First-principles data

Formula & Space group & System & Functional & Theoretical band gap [eV] & lab value \\
\hline
As1 Rb1 Sb1 Zn2 & P4/mmm & - & r2SCAN+rVV10 & 0.00 & - \\
Na2 O5 Rb4 Zn2 & C2/m & - & an optimally tuned hybrid with spin-orbit coupling & 4.07 & - \\
Se2 Te1 Y2 & C2/m & - & hybrid DFT (HSE06) & 1.34 & - \\
TiAu2In & Fm-3m & - & WC & 0.00 & - \\
K2 Se3 Ti1 & C2/c & - & r2SCAN+rVV10 & 1.16 & - \\
Bi1 I4 Na1 O12 & Cc & - & hybrid DFT (HSE06) & 4.41 & - \\
BaCa(CO3)2 & R32 & - & DFT (r2SCAN) & 5.09 & - \\
Cl9 Cs3 La2 & P-3m1 & - & hybrid DFT (HSE06) & 5.87 & - \\
h-BN & P63/mmc & +1.5% uniaxial strain along [1-100], other dimensions held & PBE0@PBE & 5.48 & unstrained BN (hexagonal, P63/mmc): band gap 6.4 eV (approximate) \\
defect chalcopyrite ZnIn2Te4 & - & (001) plane strained biaxially by +1.6%, remaining dimensions unchanged & HSE06@PBE & 1.40 & unstrained ZnIn2Te4 (I-4): band gap 1.4 eV (indirect, photoconductivity) \\
Al1 Ga1 N2 & R3m & - & GW (G0W0 from PBEsol) & 4.11 & - \\
Bi3 Ca3 La1 & R3c & - & hybrid DFT (HSE06) & 0.42 & - \\